Simulation summary

ScTiMn2Ge2 (P-62m) by r²SCAN -> K0 93 GPa
Rb2HgGeTe4 (I-42m) by r²SCAN+rVV10 -> K0 21 GPa
Si2BAs (I-42d) by r²SCAN -> K0 113 GPa
Co7Ga (I4/mmm) by r²SCAN (remark: doubtful) -> K0 193 GPa